Computed values

Calculations on a dilute solid solution of calcium in ZrCuSiP (P4/nmm) with DFT-r2SCAN (remark: it replaces Zr; with a chemical potential of -2.56 eV for the replaced atom) yield a ΔH_sol (elemental solute reference) of -1.06 eV.
Calculations on a dilute solid solution of indium in Mg₂Pt (I4/mcm) with DFT-r2SCAN (remark: it replaces Mg; with a chemical potential of -0.34 eV for the replaced atom) yield a ΔH_sol (elemental solute reference) of -0.12 eV.
Calculations on a dilute Al solute in hcp Re (P63/mmc) with DFT-r2SCAN (remark: it replaces Re) yield a ΔH_sol (elemental solute reference) of -0.17 eV, a ΔH_sol at saturation of 0.75 eV, a solute-induced volume change of -0.1 Å³ per solute atom and a binding energy Eb of the most strongly bound adjacent solute–vacancy pair of 0.18 eV.
With r2SCAN+rVV10, we obtain for a dilute solid solution of copper in TaIrTe₄ (Pmn2₁) (remark: it replaces Ir; with a chemical potential of -1.03 eV for the replaced atom) a ΔH_sol (elemental solute reference) of 0.74 eV.